Calculated properties

As4 Pd3 Sn1 Sr2 [No. 115]; DFT (r2SCAN); unscreened plasma energy of the conduction electrons 3.31 eV; smallest principal value of unscreened ħω_p 1.70 eV; lowest volume plasmon energy Ep 13.20 eV; solar-weighted absorptance of an optically thick sample 46 %; VLT (10 nm film) 38 %; bandwidth of hyperbolic dispersion 0.00 eV